Calculated properties

formula, symmetry, case, functional, remark, result
PdRh3Te6, R3, -, r2SCAN, -, average QTAIM charge of Pd -0.13 e; average QTAIM charge of Rh -0.16 e; average QTAIM charge of Te 0.10 e
Ba2MgB6O12, R-3, "F on O's site, site 18f at 0.01 0.77 0.08", HSE06, -, E(-/+) - E_VBM 4.99 eV; E_CBM - E(-/+) 2.20 eV
CeAgPb, P63mc, -, r2SCAN, -, mean atomic volume 27 Å^3/atom
Al2Ba2Mg15, R-3m, -, r2SCAN, -, density ρ 2.37 g cm⁻³; ΔE vs. competing phases 27 meV atom⁻¹; cohesive energy of the solid 2.01 eV atom⁻¹; total density of states (TDOS) at EF 0.32 per eV per atom
ordered Hf0.5Zr0.5O2, Cmmm, indium-for-zirconium substitution (In_Zr), r2SCAN with HSE06 band edges, further charges may be stable, "ZPL position for electron capture by a center of charge 0 4.67 eV; reorganization energy for electron capture by the q = 0 defect 1.27 eV; average phonon energy ⟨ħω⟩ for electron trapping at a defect of charge 0 48 meV; S (Huang–Rhys, lower bound) for e⁻ capture at q = 0 26.3; configuration-coordinate crossing-point barrier for electron capture by the 0 charge state 2.27 eV; PL band maximum ħω_max for radiative capture of a CBM electron in charge state 0 3.40 eV"
CaAgSeCl, R-3m, -, HSE06+D3, -, mean atomic volume 25 Å^3/atom
Y11Pt4Al9, Cmmm, -, r2SCAN, -, formation energy -0.8 eV atom⁻¹
tristrontium aluminate (100), P2_12_12, -, r2SCAN, -, surface energy σ 1.0 J/m2
CsNaSe, P4/nmm, electrons as charge carriers, r2SCAN + spin-orbit coupling, -, 900 K Seebeck coefficient when doped to 1e+18 carriers per cubic centimeter -525 μV/K; 900 K Seebeck coefficient when doped to 1e+19 carriers per cubic centimeter -333 μV/K; 900 K Seebeck coefficient when doped to 1e+20 carriers per cubic centimeter -179 μV/K
bismuth nickelate, R3, -, r2SCAN+U, -, shear elastic modulus 60.4 GPa; Young's modulus 158 GPa; Poisson ratio 0.31; density ρ 8.52 g cm⁻³; bulk modulus (K) 133 GPa; A^U 0.19
Al3As2InP2, P3m1, -, TASK, -, calculated minimum direct band gap 2.913 eV
"cubic C(110)/trigonal SiO2(10-10) interface, fit 3", -, -, r2SCAN+rVV10, -, minimum atom–atom distance between film and substrate 1.41 Å
Ta9Nb2, C2/m, -, v2-sregTM, -, density of electronic states g(E) within roughly 0.4 eV on either side of the Fermi level 1.339 states/eV per atom
CTiZr, P3m1, -, HSE06, -, minimum optical phonon frequency ω_min at the Γ point (imaginary modes negative) 219.1 cm-1
La4S2SbTe, Imma, 121Sb Mössbauer spectrum, r2SCAN+rVV10, -, "δIS (Sb, rel. to InSb) 1.19 mm/s; Sb quadrupole interaction eQV_zz 0.50 mm/s; antimony electric field gradient (Vzz) -1.14 ×10²¹ V/m²; electric field gradient asymmetry η at the antimony nucleus 0.69"
Ru3Si2V, Cmcm, -, r2SCAN, -, shear elastic modulus 140 GPa; Young's modulus 359 GPa